{"formula": "Mn2O5P", "sg": "C2/c", "xc": "PBEsol+DMFT at 600 K, paramagnetic", "largest instantaneous local moment along one axis by DMFT [μB]": 4.85, "paramagnet's largest lasting local moment along one axis by DMFT [μB]": 4.84, "gap of the paramagnet by DMFT [eV]": 2.55}
{"formula": "PtCo2FeN", "sg": "P4/mmm", "case": "at 3 GPa", "xc": "HSE06 hybrid DFT", "theoretical band gap [eV]": 0.00}
{"formula": "BeS (110) grown on IrP3 (110)", "xc": "r2SCAN+rVV10", "work of separation [J/m²]": 0.73, "shortest distance across [Å]": 2.11, "interface dipole [eV]": -0.30}
{"formula": "ScY3Si2", "sg": "Immm", "xc": "r2SCAN meta-GGA", "plasma frequency [eV]": 2.38, "rms Fermi velocity [×10⁵ m/s]": 3.05, "resistivity times mean free path [×10⁻¹⁶ Ω m²]": 27.6, "lowest plasma frequency [eV]": 1.68, "highest plasma frequency [eV]": 2.72, "resistivity times mean free path along best axis [×10⁻¹⁶ Ω m²]": 21.8}
{"formula": "Cu2SrSiSe4", "sg": "I222", "xc": "r2SCAN + spin-orbit coupling", "remark": "The undoped crystal's own electrons and holes change the coefficient by 10 μV/K or more up to 10¹⁸ per cm³ at 900 K, and the second set's often at heavier doping and lower temperature too. Those values hang on the gap, and on giving electrons and holes the same relaxation time. r2SCAN usually makes a gap too narrow. HSE06 gives these bands a gap of 1.31 eV", "undoped Seebeck coefficient (a, 300 K) [μV/K]": -327, "undoped Seebeck coefficient (a, 600 K) [μV/K]": -181, "undoped Seebeck coefficient (a, 900 K) [μV/K]": -138, "undoped Seebeck coefficient (b, 300 K) [μV/K]": 357, "undoped Seebeck coefficient (b, 600 K) [μV/K]": 199, "undoped Seebeck coefficient (b, 900 K) [μV/K]": 142}
{"formula": "MnPd5As", "sg": "P4/mmm", "xc": "r2SCAN meta-GGA", "volume [Å³ per atom]": 15.6}
{"formula": "Fe2LiKP2", "sg": "P4mm", "xc": "r2SCAN meta-GGA", "electrons per atom (filled shells, K 3p)": 6.0, "band centre from the Fermi level (filled shells, K 3p) [eV]": -15.32, "electrons per atom (filled shells, Fe 3d)": 6.8, "band centre from the Fermi level (filled shells, Fe 3d) [eV]": -2.89, "electrons per atom (filled shells, P 3p)": 4.3, "band centre from the Fermi level (filled shells, P 3p) [eV]": -3.68}
{"formula": "ordered Mg0.2Zn0.8S", "sg": "P3m1", "case": "absolute temperature 600 K", "xc": "r2SCAN meta-GGA", "frequency below which heat is carried in 100 nm grains (50%) [cm-1]": 66, "frequency below which heat is carried in 100 nm grains (90%) [cm-1]": 139}
{"formula": "Sr2Te5Cl2", "sg": "P2_1/c", "xc": "r2SCAN, from the optical spectrum", "plasma energy of the free electrons [eV]": 5.56}
{"formula": "Hf2TiAg", "sg": "P4/mmm", "xc": "r2SCAN meta-GGA", "interband ε2 (3 eV)": 12, "interband ε2 (5 eV)": 7.0}
{"formula": "neighborite (MgNaF3)", "case": "absolute temperature 300 K", "xc": "r2SCAN meta-GGA", "lattice thermal conductivity (a) [W/(m K)]": 3.6, "lattice thermal conductivity (b) [W/(m K)]": 3.9, "lattice thermal conductivity (c) [W/(m K)]": 3.9}
{"formula": "Mo2Te3Se", "sg": "P3m1", "case": "at 600 K", "xc": "r2SCAN+rVV10", "median speed (heat carriers along the best direction) [km/s]": 2.0, "median lifetime (heat carriers along the best direction) [ps]": 15}
{"formula": "Al3Co2Ti3", "sg": "P-62m", "xc": "HSE06 hybrid DFT", "remark": "without LO-TO splitting", "highest zone-center phonon [cm⁻¹]": 375}
{"formula": "Bi2AmNa3", "sg": "P-3m1", "xc": "r2SCAN+rVV10", "largest spin moment within a sphere [μB]": 6.56}
{"formula": "PuFr5O6", "sg": "C2/m", "xc": "r2SCAN+U", "site moments (Pu) [μB]": 1.31}
{"formula": "R-3c Ba3W2O9(01-12) on Pnma Ca2Si(011)", "xc": "r2SCAN+rVV10 with HSE06 band edges", "valence offset (film less substrate) [eV]": -3.98, "conduction offset (film less substrate) [eV]": 0.26}
{"formula": "ZnNaPSe4", "sg": "I-4", "xc": "r2SCAN+rVV10", "electron mass (in the ab plane) [m_e]": 2.5, "electron mass (along c) [m_e]": 1.3}
{"formula": "SnCrAgSe3", "sg": "Cmcm", "xc": "r2SCAN meta-GGA", "mean Bader basin volume (Ag) [Å³]": 23.1, "mean Bader basin volume (Cr) [Å³]": 11.1, "mean Bader basin volume (Sn) [Å³]": 22.6, "mean Bader basin volume (Se) [Å³]": 28.4}
{"formula": "TiCuNaO3", "sg": "Pnma", "xc": "r2SCAN meta-GGA", "theoretical band gap [eV]": 1.75}
{"formula": "URb5S6", "sg": "C2/m", "xc": "r2SCAN+rVV10", "site moments (U) [μB]": -0.20}
{"formula": "IrAgTeO6", "sg": "P-31c", "xc": "r2SCAN meta-GGA", "mean phonon frequency [cm-1]": 345, "Debye temperature of the mean phonon frequency [K]": 663, "widest phonon gap [cm-1]": 47, "zero point energy [meV/atom]": 64.2, "isochoric specific heat at 298 K [J/(g K)]": 0.330}
{"formula": "amorphous Si92B8 oxynitride with 92% N", "xc": "r2SCAN+rVV10", "remark": "a learned potential made the glass; this method failed its lab check; its conductivities tend to be low", "Allen-Feldman thermal conductivity at 300 K [W/(m K)]": 1.43, "thermal diffusivity at 300 K [mm²/s]": 0.699}
{"formula": "Cr0.5Fe1.5O3", "sg": "R-3c", "case": "configurationally random alloy", "xc": "r2SCAN+U", "mixing energy [meV/atom]": 7.8, "interaction parameter [eV per shared site]": 0.104, "density [g/cm³]": 5.22}
{"formula": "RhAlTi2", "sg": "P4/mmm", "xc": "AM05", "lowest optical phonon at the zone centre (negative if imaginary) [cm⁻¹]": 137.5}